Formula & Space group & System & Theory & Formation energy at the VBM for charge state 0 [eV] & Formation energy at the VBM for charge state -1 [eV] & Formation energy at the VBM for charge state -2 [eV] \\
\hline
cubic antiperovskite Ca3GeO & Pm-3m & Fe on Ca's site, in the growth that favours it most & r²SCAN with HSE06 band edges & 2.56 & 2.67 & 3.46 \\